Simulation summary

formula	symmetry	system	theory	result
K$_{2}$PdC$_{2}$	P$\bar{3}$m1, no. 164	-	r2SCAN meta-GGA	shear modulus 16 GPa; Young's modulus 42 GPa
CsTlI4	I-4	-	DFT (PBE)	formation energy -0.75 eV/atom
CsAu$_{2}$Al$_{2}$	I4/mmm, no. 139	-	DFT (PBE)	density 6.36 g/cm³; energy above competing phases 96 meV/atom; cohesive energy 3.03 eV/atom; states at Fermi level 0.57 per eV per atom
rock-salt CaTe	Fm-3m	+1% biaxial strain in the (001) plane	GW (G0W0@PBE)	calculated smallest direct gap 3.977 eV